Task: estimate the DFT-r2SCAN result for MgZnO2 (space group P4/mmm, tetragonal) (uniaxial strain ∥ [110]: +0.5%).
Answer: energy relative to the unstrained cell 0.133 meV/atom and uniaxial stress, positive in tension 0.980 GPa

Q: What does MS1 give for BiSb3O8 (space group C2, monoclinic) ((001) biaxial strain, ε = +3%)?
A: The energy relative to the unstrained cell is 15.17 meV/atom and the mean in-plane stress, positive in tension is 6.084 GPa.